DFT results

[r2SCAN meta-GGA] intermetallic V4Cr3Ru2 in P-3m1, #164: PDOS(EF) of vanadium 3d orbitals per eV per atom of V = 0.36, PDOS(EF) of chromium 3d orbitals per eV per atom of Cr = 0.20, PDOS(EF) of ruthenium 4d orbitals per eV per atom of Ru = 0.18